Computed values

BaCaZnMg [F-43m]; PET-OMat-S (machine-learned potential); formation energy -0.08 eV atom⁻¹
Mn3NiCu2 [P42/mmc]; DFT-r2SCAN; bulk modulus B 123 GPa
CsBiMgBr6 [P312]; r2SCAN+rVV10; B/G ratio 2.98; speed of longitudinal sound waves 2.31 km s⁻¹; S-wave velocity V_S 1.11 km s⁻¹; average elastic wave velocity v_m 1.25 km s⁻¹; Debye temperature T_D 110 K; κ_ph,min 0.22 W/mK
TiTa2Nb3 [C2/m]; DFT-r2SCAN; distance between nearest niobium atoms 2.81 angstrom; shortest Ta–Nb bond length 2.83 angstrom; shortest Ti–Nb bond length 2.84 angstrom
Mn4Al3GaGe4 [I4mm]; DFT-PBEsol; atomic volume 14.4 Å³ per atom
La2HfN2Se2 [I4/mmm]; DFT-r2SCAN; principal EFG component V_zz at the La site 2.58 ×10²¹ V/m²; La quadrupolar asymmetry parameter η_Q 0.00; La quadrupolar coupling magnitude 12.9 MHz; highest ν_NQR(La) 2.76 MHz; principal EFG component V_zz at the Hf site 64.3 ×10²¹ V/m²; Hf quadrupolar asymmetry parameter η_Q 0.00
InZrSe3 [R-3]; DFT-r2SCAN; formation energy -1.12 eV atom⁻¹
Cu4Ag3 [I4/mmm]; DFT-r2SCAN; density of states at the Fermi level 0.29 per eV per atom